DFT results

formula; symmetry; method; result
Ca3Au2Sn3; Cmcm, orthorhombic; r2SCAN; "first-neighbor distance r(Au–Sn) 2.74 angstrom; first-neighbor distance r(Ca–Au) 3.24 angstrom; first-neighbor distance r(Ca–Sn) 3.27 angstrom"
ZnCdHg4S2Se4; Cm, monoclinic; N12; V/N 26.8 Å3/atom